| crystal | symmetry | system | functional | remark | result |
|---|---|---|---|---|---|
| antifluorite Mg₂C | - | point defect Gaᵢ | a hydrogen-like model (on r2SCAN's band mass) | a hydrogen-like estimate | donor ionisation energy EC − ED calculated with DD-RSH-CAM 0.02 eV |
| monoclinic HgCd₂Se₃ | Cc, no. 9 | point defect Se_Hg | the study of a defect in DD-RSH-CAM (with r2SCAN+rVV10's lattice and size correction) | - | donor ionisation energy EC − ED calculated with DD-RSH-CAM 0.74 eV; DD-RSH-CAM energy separation between the deepest defect level and the nearer of the VBM and CBM 0.53 eV |